First-principles data

[r2SCAN+rVV10] AsSc4Te3 (P-3m1, #164): volume of the unit cell (Z = 1) = 190.9 Å³
[r2SCAN+U] kamiokite (Fe2Mo3O8): unit cell volume = 293.0 Å³, number of formula units Z = 2
[r²SCAN] AlPdSc2 (P4/mmm, #123): conventional cell volume = 74.32 Å³, number of formula units Z = 1
[PET-MAD-S 1.6 (machine-learned potential)] WC-type MoP: conventional cell volume = 28.85 Å³, number of formula units Z = 1